Simulation summary

* Al2Ga2N3P (Cm): r2SCAN hole effective mass (harmonic mean over directions) 0.366 m0, highest phonon frequency at q = 0 for the cell used in the calculation 635.9 cm-1, mixing energy relative to Ga4N3P and Al4N3P in the Cm structure -30.46 meV atom⁻¹
* Nb1 O6 Pb2 Sc1 (Amm2): r2SCAN hole effective mass (harmonic mean over directions) 0.622 m0
* K2 Li2 S1 Se1 (P4mm): r2SCAN (remark: doubtful) hole effective mass (harmonic mean over directions) 1.124 m0
* Hf1 O6 Ta1 Y1 (P4_2nm): r²SCAN+D3(BJ)-ATM hole effective mass (harmonic mean over directions) 2.358 m0
* Cd1 Pb1 Se2 (P6_3mc), -3% uniaxial deformation along [11-20]: LDA hole effective mass (harmonic mean over directions) 1.056 m0, strain-induced change in total energy 2.218 meV atom⁻¹, uniaxial stress σ (positive in tension) -0.870 GPa
* Ca2 O4 Ti1 (P4_122), +1.5% strain along the [001] axis, no transverse cell relaxation: PBEsol hole effective mass (harmonic mean over directions) 1.990 m0, strain-induced change in total energy 0.809 meV atom⁻¹, uniaxial stress σ (positive in tension) 1.732 GPa
* Ga1 Ni1 Ta1 (F-43m): PBEsol (remark: doubtful: the gap is so narrow that the bands may be inverted) hole effective mass (harmonic mean over directions) 0.184 m0
* Na2 Se2 Sr1 (P-3m1), under biaxial strain of +2% in the (11-20) plane, other dimensions fixed: mTASK (remark: doubtful) hole effective mass (harmonic mean over directions) 1.072 m0
* Ba1 Na2 S2 (I4/mmm): PBEsol hole effective mass (harmonic mean over directions) 0.651 m0, G_Hill 15.37 GPa, isotropic Young's modulus in the Voigt–Reuss–Hill (VRH) scheme 40.78 GPa, C11 80.61 GPa, C12 13.44 GPa
* Cu2 Hg1 S4 Si1 (Pc): r2SCAN hole effective mass (harmonic mean over directions) 0.594 m0
* lithium orthoniobate (I-42m): GAM (remark: doubtful) hole effective mass (harmonic mean over directions) 2.259 m0
* Cs1 Nb1 Te4 Tl2 (I-42m): r2SCAN hole effective mass (harmonic mean over directions) 0.538 m0
* ZrTi3O8 (Pm), -1.2% uniaxial strain along [010]: r²SCAN+rVV10 hole effective mass (harmonic mean over directions) 1.570 m0
* Ga2 O7 Si2 (C2/m), -3.6% uniaxial deformation along [001]: r2SCAN hole effective mass (harmonic mean over directions) 1.543 m0, strain-induced change in total energy 11.05 meV atom⁻¹, uniaxial stress σ (positive in tension) -8.961 GPa
* Cr1 O3 Si1 (Pmma): rev-vdW-DF2 (remark: not the ground state; doubtful) hole effective mass (harmonic mean over directions) 3.399 m0
* barium aluminum tantalate (Fm-3m): r2SCAN (remark: doubtful) hole effective mass (harmonic mean over directions) 1.229 m0
* Al4 Cd1 Sb4 Se1 (R3m): PBEsol hole effective mass (harmonic mean over directions) 0.186 m0
* tin disulfide, 2D sheet, biaxial in-plane strain ε = -2.4%: GLLB-SC hole effective mass (harmonic mean over directions) 0.473 m0
* Hf1 Rb4 Te4 (I-42m): N12 (remark: doubtful) hole effective mass (harmonic mean over directions) 3.395 m0
* C26H10F4S4 (P2_1/c), at p = 1.5 GPa: rVV10 (remark: doubtful: the k-points may have missed a band edge, or a crossing of bands) hole effective mass (harmonic mean over directions) 4.076 m0
* Se1 Te7 W4 (Cm): TPSS (remark: doubtful) hole effective mass (harmonic mean over directions) 1.400 m0
* silicon diselenide (P-4m2), 2D sheet, 2L: SCAN+rVV10 hole effective mass (harmonic mean over directions) 0.523 m0
* Ir4Sb4TeSe3 (R3): PBEsol hole effective mass (harmonic mean over directions) 0.350 m0, G_Hill 85.16 GPa, isotropic Young's modulus in the Voigt–Reuss–Hill (VRH) scheme 213.9 GPa, C11 259.8 GPa, C12 92.12 GPa
* S7 Sn2 Zn5 (R3m): HSE06 (remark: doubtful: the gap is so narrow that the bands may be inverted) hole effective mass (harmonic mean over directions) 2.366 m0